DFT-PBE predicts that β-PbO2 (remark: doubtful: it includes the strain energy of another functional's geometry) has a formation energy of -0.83 eV per atom. Measurements on PbO2 (P42/mnm) find a formation enthalpy of -277.4 kJ/mol (plattnerite, 298.15 K).
r2SCAN+rVV10 gives Fr2CeI4Br2 (space group Imm2, #44) a formation energy of -1.69 eV per atom.
DFT-r2SCAN gives PbVO3 (space group P4/nmm, #129) a formation energy of -1.99 eV per atom.
DFT-r2SCAN gives SrOs2Si2 (space group I4/mmm, #139) a formation energy of -0.53 eV per atom.
DFT-r2SCAN gives Tb3ScS6 (space group C2/m, #12) a formation energy of -2.35 eV per atom.
DFT-r2SCAN predicts that K2Pb2S3 (space group I2_13, #199) has a formation energy of -0.96 eV per atom.
PET-MAD-S 1.6 (machine-learned potential) predicts that ScAlGaN3 (space group P3m1, #156) has a formation energy of -1.26 eV per atom.
r2SCAN+rVV10 predicts that InBr3 (space group R-3c) has a formation energy of -0.93 eV per atom. As measured, InBr3 (C2/m) has a formation enthalpy of -428.9 kJ/mol, or -1.111 eV/atom (298 K).